Calculated properties

| compound | space group | method | remark | result |
|---|---|---|---|---|
| rubidium copper selenide RbCu3Se2 | P-3m1 | r2SCAN + spin-orbit coupling | - | r2SCAN band gap with spin-orbit coupling 1.36 eV |
| Ra3AsBr3 | Pm-3m | DFT-HSE06 | - | calculated bandgap energy 1.59 eV |
| intermetallic WPt | Pmma | DFT-PBEsol | - | softest optical mode frequency at q = 0 (negative if unstable) 90.49 cm-1 |
| a-HfO2-La2O3-SiO2 (15.6 mol% La2O3 and 15 mol% SiO2, balance HfO2) | - | r2SCAN+rVV10 | a learned potential made the glass | mean Z*_Hf 4.83 e; mean Z*_La 4.19 e; mean Z*_O -2.41 e; mean Z*_Si 3.34 e |
| barium scandium oxide Ba3Sc4O9 | R-3m | HSE06+BSE | - | binding energy Eb of the lowest-energy direct exciton 0.550 eV; real part of the complex refractive index at 589 nm with excitonic effects 2.170 |
| SrBiO2Br | Cmcm | DFT-r2SCAN | - | principal EFG component Vzz at the Sr site 4.33 ×10²¹ V/m²; quadrupole asymmetry parameter for strontium 0.36; magnitude of CQ(Sr) 31.9 MHz; maximum strontium nuclear quadrupole resonance (NQR) frequency 5.26 MHz; principal EFG component Vzz at the Bi site -37.2 ×10²¹ V/m²; quadrupole asymmetry parameter for bismuth 0.34 |
| intermetallic Sc3IrCu2Al3 | P-62m | DFT-r2SCAN | - | principal EFG component Vzz at the Sc site 1.77 ×10²¹ V/m²; quadrupole asymmetry parameter for scandium 0.02; magnitude of CQ(Sc) 9.43 MHz; maximum scandium nuclear quadrupole resonance (NQR) frequency 2.02 MHz; principal EFG component Vzz at the Cu site -0.99 ×10²¹ V/m²; quadrupole asymmetry parameter for copper 0.00 |
| CeLaO2Se | P3m1 | DFT-r2SCAN | - | volume 20.4 A^3/atom |